DFT results

compound; symmetry; system; theory; average distance from each atom to its closest neighbor [Å]; average distance from the Ti site to its 4 nearest neighbors [Å]
TiGe; P63mc, No. 186; lattice parameters set to SnGe values; r2SCAN meta-GGA; 2.639; 2.653